Formula & Space group & Functional & Mean linear expansion coefficient α at 100 K [10⁻⁶/K] & Mean linear expansion coefficient α at 200 K [10⁻⁶/K] & Mean linear expansion coefficient α at 300 K [10⁻⁶/K] & Mean linear expansion coefficient α at 400 K [10⁻⁶/K] & Mean linear expansion coefficient α at 500 K [10⁻⁶/K] & Mean linear expansion coefficient α at 700 K [10⁻⁶/K] \\
\hline
Ag4(SO4)Te & P213 & r2SCAN meta-GGA & 12.5 & 15.0 & 15.7 & 16.1 & 16.3 & 16.5 \\